DFT results

Formula & Symmetry & Method & Result \\
\hline
InGaSn2 & P4/mmm & DFT-r2SCAN & volume of the unit cell 99.61 Å³; number of atoms in the cell 4 \\
At4RaSr & Pm & DFT-r2SCAN & volume of the unit cell 310.9 Å³; number of atoms in the cell 6 \\
CMgSc2Sn & P4/mmm & optB86b-vdW & volume of the unit cell 89.53 Å³; number of atoms in the cell 5 \\
CGeSi2 & P-4m2 & DFT-PBEsol & volume of the unit cell 119.7 Å³; number of formula units Z 2 \\
LaP2Zr & R-3m & DFT-r2SCAN & volume of the unit cell (hexagonal axes) 269.3 Å³; number of atoms in the cell 12 \\
Zr6P5 & C2/m & DFT-r2SCAN & volume of the unit cell (Z = 2) 433.6 Å³ \\
Ca3Sr4Zn & P4/mmm & DFT-r2SCAN & volume of the unit cell 353.0 Å³; number of formula units Z 1 \\
La3Ru2Cu4 & C2/m & DFT-r2SCAN & volume of the unit cell (18 atoms) 373.7 Å³; volume per atom 20.76 Å³ \\
CdMg3S3Se & Pmmm & DFT-r2SCAN & volume of the unit cell 152.0 Å³; number of formula units Z 1; volume per atom 19.00 Å³ \\
cesium cadmium bromide (CsCdBr3) & P6_3/mmc & CHGNet 0.3.0 (machine-learned potential) & volume of the unit cell (10 atoms) 368.7 Å³; volume per atom 36.87 Å³ \\
Au3Mg5 & I4/mcm & DFT-PBEsol & volume of the unit cell (Z = 4) 594.8 Å³ \\
VO2 & I4/m & DFT-r2SCAN & volume of the unit cell (Z = 8) 285.4 Å³ \\